Cm ScAl3N4(010) on P-6m2 WN(0001), which rearranged; r²SCAN+rVV10 (remark: this method missed its lab check); bulk static dielectric constant of the film material along the film normal 9.08; electronic contribution to the film material's bulk dielectric constant along the normal 4.82
CaVAsO6 (P-31c); r2SCAN; m*_DOS (electrons) 3.1 m₀; NC (300 K) 1.4e+20 per cm³; splitting between the lowest and second-lowest conduction bands 0.00 eV; valence-band hole effective mass 4.3 m₀; hole DOS effective mass 11 m₀; effective valence band density of states (300 K) 9.6e+20 per cm³
CuSnF6 (P-1); r2SCAN; specific heat capacity at constant volume cV (T = 298 K) 0.563 J/g·K
amorphous Si92Zr8 oxynitride with 17% N; r²SCAN+rVV10 (remark: a learned potential made the glass); high-frequency dielectric constant 2.71; static dielectric constant (electronic + ionic) 5.71
Al₈Mn₄Th (I4/mmm, #139); r2SCAN; net magnetization 0.00 μ_B/atom
AcIO₄ (P2₁/c, #14); r2SCAN; energy above the convex hull 29 meV atom⁻¹; cohesive energy of the solid 4.52 eV/atom; density 7.41 g cm⁻³; formation energy per atom including spin-orbit coupling -1.813 eV/atom
Co₃CrTa₂ (R3̄m, #166); r2SCAN; absolute value of the spin moment μS at the Cr site (SOC included) 1.62 μB; absolute value of the spin moment μS at the Co site (SOC included) 1.41 μB; total spin moment M_spin with spin–orbit coupling (SOC) 5.28 μB per formula unit
TlMo3Te3 (P63/m), holes; r²SCAN + SOC (remark: The undoped crystal's own electrons and holes change the coefficient by 10 μV/K or more up to 10²⁰ per cm³ at 300 K, up to 10²⁰ at 600 K and up to 10²⁰ at 900 K, and the second set's often at heavier doping and lower temperature too. Those values, of which some even have their sign reversed, hang on the overlap, and on giving electrons and holes the same relaxation time. r2SCAN can close a real gap. HSE06 gives these bands no gap); thermopower S with 1e+18 carriers/cm³ at 900 K -2 μV/K; thermopower S with 1e+19 carriers/cm³ at 900 K -2 μV/K; thermopower S with 1e+20 carriers/cm³ at 900 K -2 μV/K; thermopower S with 1e+21 carriers/cm³ at 900 K -24 μV/K
Ag₂BaS₃SeSn (P1, #1); r²SCAN+rVV10; effective electron mass m*e (∥ [011]) 0.22 m₀; effective electron mass m*e (∥ [101]) 0.31 m₀; effective electron mass m*e (∥ [110]) 0.47 m₀
Ag₂AuZn (P4/mmm, #123); r2SCAN; CIELAB lightness L* 89; a* 4; b* value 5; CIELAB chroma 7
Fe₂Mn₃O₂₄P₆Ti (P1, #1); r²SCAN+U; energy above the convex hull 66 meV atom⁻¹; density 3.43 g cm⁻³
HgBe3I8 (Cc); r2SCAN; net magnetization 0.00 μ_B/atom
AlAs₂In₂Sb (P1, #1); PBEsol; calculated highest occupied to lowest unoccupied eigenvalue gap 0.000 eV
O₆TiZr₂ (P4₂/mnm, #136), electron carriers; HSE06 + SOC; max. power factor/τ (T = 300 K) 29 ×10¹⁰ W/(m K² s); max. power factor/τ (T = 600 K) 44 ×10¹⁰ W/(m K² s); max. power factor/τ (T = 900 K) 44 ×10¹⁰ W/(m K² s)
Ba₂Ge₃ (Imm2, #44); r2SCAN; wavelength of the dip in reflectivity 660 nm; reflectance at the dip 33 %
SnSrZn (P6₃/mmc, #194); r2SCAN; Im ε_inter at ħω = 3 eV 12; Im ε_inter at ħω = 5 eV 6.3